{"formula": "Ca4Au5Zn2", "sg": "P2/m", "xc": "r2SCAN", "energy above hull [meV/atom]": 70, "cohesive energy [eV/atom]": 3.24, "states at Fermi level [per eV per atom]": 0.38, "unenhanced Sommerfeld coefficient [mJ/(mol K²)]": 9.9, "density [g/cm³]": 8.46, "formation energy with spin-orbit coupling [eV/atom]": -0.666}